DFT results

Crystal & Space group & Method & Cell volume (10 atoms) [Å³] \\
\hline
ordered Mg$_{0.8}$Zn$_{0.2}$S & P3m1 & r2SCAN+rVV10 & 180.9 \\